Simulation summary

Q: What does r2SCAN give for BeMoN2 (P63mc)?
A: The ⟨V_Bader⟩(Be) is 1.6 Å³, the ⟨V_Bader⟩(Mo) is 10.3 Å³ and the ⟨V_Bader⟩(N) is 11.9 Å³.

Task: estimate the r²SCAN+U result for Mn2MgRb3F9 (P-3m1, trigonal).
Answer: electron DOS effective mass 0.49 mₑ, Nc at 300 K 8.7e+18 cm^-3, splitting between the lowest CB and the next like-spin CB 0.85 eV, effective mass of a hole (m*h) 29 mₑ, mh* (DOS) 37 mₑ and NV (300 K) 5.7e+21 cm^-3

Q: What does r2SCAN give for PtMgAsO6 (P-31c, trigonal)?
A: The As–O nearest-neighbor distance is 1.84 Å, the Pt–O nearest-neighbor distance is 1.97 Å and the Mg–O nearest-neighbor distance is 2.12 Å.

Q: What does r2SCAN give for HfThI8 (I-4m2)?
A: The lowest zone-centre optic mode frequency (negative when imaginary) is 13.10 cm⁻¹.

Task: estimate the r²SCAN+rVV10 result for Pu2URb2Se6 (C2/m, monoclinic).
Answer: a-axis hole mass mh,a 0.90 mₑ and mh* (∥ b) 2.5 mₑ

Task: estimate the rVV10 result for 1T-PtSe2.
Answer: DOS near EF (about ±0.2 eV) 0.265 states/eV per atom and average Fermi velocity 3.934 10⁵ m/s

Task: estimate the r²SCAN+SOC result for C14 Ni3W2Si.
Answer: orbital magnetic moment of nickel with spins along c 0.033 μ_B, mL(W) with spins along the a direction -0.015 μ_B and mL(Ni) with spins along the a direction 0.022 μ_B

Task: estimate the r²SCAN+rVV10 result for Mg10(CN2)9BrCl (P-3m1).
Answer: interlayer sliding barrier 0.84 meV/Å^2

Task: estimate the r²SCAN+SOC result for Na2RaSnS4 (I-42m).
Answer: SOC-induced valence-band spin splitting 5 meV, valence-band spin-splitting coefficient α 0.11 eV Å and CB spin splitting 0.00 meV

Task: estimate the PBE0 result for GdNbO4 (C2/c) (+2% uniaxial strain along [010]).
Answer: max. atomic spin moment ms 6.939 μ_B

Task: estimate the r2SCAN result for ordered Ba2GeSe0.5S3.5 (P1, triclinic).
Answer: ρ 4.155 g/cc, average nearest-neighbour interatomic distance 2.490 Å, length of lattice vector a 6.802 Å, b lattice parameter 6.913 Å, lattice parameter c 8.972 Å and average distance from the Ge site to its 4 nearest neighbors 2.230 Å

Task: estimate the r2SCAN result for Y2ZnGe2 (P4/mbm).
Answer: formation energy -0.8 eV/atom

Q: What does r²SCAN+SOC give for n-type carriers in ZrAsO4 (Cm, monoclinic)?
A: The peak thermoelectric power factor per relaxation time at 300 K is 13 ×10¹⁰ W/(m K² s), the peak thermoelectric power factor per relaxation time at 600 K is 26 ×10¹⁰ W/(m K² s) and the peak thermoelectric power factor per relaxation time at 900 K is 28 ×10¹⁰ W/(m K² s).

Q: What does OFR2 give for CaAg2Ge (Fm-3m, cubic)?
A: The formation energy is -0.2 eV/atom.

Task: estimate the r²SCAN+rVV10 result for CuLa3GeSe7 (P6_3, hexagonal).
Answer: Ge–Se nearest-neighbor distance 2.32 Å, Cu–Se nearest-neighbor distance 2.37 Å and La–Se nearest-neighbor distance 2.98 Å

Q: What does MACE-MPA-0 (machine-learned potential) give for ordered In0.6Ga0.4P0.4Sb0.6 (C2, monoclinic)?
A: The bulk modulus B0 is 51 GPa.

Q: What does DD-RSH-CAM give for H in an interstitial position in alpha-V2Zn2O7 (C2/c, monoclinic)?
A: The E(+/0) - E_VBM is 2.59 eV and the E_CBM - E(+/0) is 3.22 eV.

Task: estimate the HSE06 result for orthorhombic MnNdO3 (remark: 4f levels left out).
Answer: calculated Eg^dir 1.54 eV

Q: What does r2SCAN give for Sn4Cu4Er3 (C2/m, monoclinic)?
A: The stiffness coefficient c44 is 64.6 GPa, the stiffness coefficient c55 is 48.8 GPa, the stiffness coefficient c66 is 50.2 GPa, the stiffness coefficient c15 is 8.7 GPa, the stiffness coefficient c25 is 3.4 GPa and the stiffness coefficient c35 is -2.2 GPa.

Q: What does PET-MAD-S 1.6 (machine-learned potential) give for GaIn4N3As2 (R3m, rhombohedral)?
A: The lowest zone-centre optic mode frequency (negative when imaginary) is 31.44 cm⁻¹.

Task: estimate the MACE-MPA-0 (machine-learned potential) result for Zr2C (P-3m1, trigonal).
Answer: Hill-averaged shear modulus GH 58.88 GPa, aggregate Young's modulus Y (VRH) 150.5 GPa, elastic constant C11 248.5 GPa, elastic constant C12 62.07 GPa, elastic constant C13 59.64 GPa and elastic constant C33 173.4 GPa

Task: estimate the r2SCAN result for ruthenium-99 Mössbauer spectra of InRuSc4 (C2/c, monoclinic).
Answer: δIS (Ru, rel. to Ru metal) 0.30 mm/s, Ru quadrupole coupling constant 1.03 mm/s, principal component of the electric field gradient at the ruthenium site 13.3 ×10²¹ V/m² and EFG asymmetry parameter η at the Ru site 0.88

Q: What does r2SCAN give for a random alloy of Pt3In0.5Mn0.5 (Pm-3m)?
A: The V/N is 16 A^3/atom.

Task: estimate the a learned potential, Reuss's bound at 300 K, on a structure that the potential relaxed and DFT didn't result for Mg(BF4)F (C2/c).
Answer: MLFF Reuss bound on the bulk modulus at T = 300 K 18.3 GPa

Q: What does r2SCAN give for ZrCrCuS4 (Cm, monoclinic)?
A: The TN is 34 K, the mean-field ordering temperature is 99 K, the θCW is 55 K, the width of the magnon spectrum is 34 meV and the spin-wave velocity along the fastest direction is 3.8 km s⁻¹.

Q: What does r²SCAN+rVV10 shifted to the HSE06 gap give for PuKGeS3 (P2_1/m, monoclinic)?
A: The calculated absorption onset energy minus bandgap is 0.16 eV, the direct absorption coefficient at 589 nm is 5.5 per μm and the theoretical maximum power conversion efficiency of a 0.5 μm thick solar cell from direct absorption is 27.1 %.

Task: estimate the PBEsol result for CdCa2O3 (Immm, orthorhombic) (remark: without LO-TO splitting).
Answer: highest optical phonon frequency at Γ 410 cm⁻¹

Task: estimate the r²SCAN and HSE06 result for MnNa6S4 (P6_3mc, hexagonal).
Answer: strongest IR peak position 195 cm⁻¹, intensity of the strongest IR band 428 km/mol, total IR intensity 2349 km/mol and highest LO frequency of the IR-active modes 338 cm⁻¹

Q: What does r2SCAN give for ZrU3C4 (P2/c, monoclinic)?
A: The density of states at the Fermi energy is 0.70 per eV per atom.

Q: What does r2SCAN give for Lu2BaSi3O10 (P2_1/m, monoclinic)?
A: The ⟨V_Bader⟩(Ba) is 24.7 Å³, the ⟨V_Bader⟩(Lu) is 12.2 Å³, the ⟨V_Bader⟩(Si) is 2.8 Å³ and the ⟨V_Bader⟩(O) is 15.4 Å³.

Task: estimate the r2SCAN result for AlZnIrTi (F-43m, cubic).
Answer: aluminum 3p occupation number per atom 2.8 and occupied Al 3p band centre relative to the VBM -3.89 eV

Q: What does r²SCAN shifted to the HSE06 gap give for ZrLi2S3 (C2/m, monoclinic)?
A: The calculated absorption onset energy minus bandgap is 0.65 eV, the absorption threshold for vertical transitions at α = 10 μm⁻¹ is 3.12 eV, the direct absorption coefficient at 589 nm is 0.00 per μm and the theoretical maximum power conversion efficiency of a 0.5 μm thick solar cell from direct absorption is 4.7 %.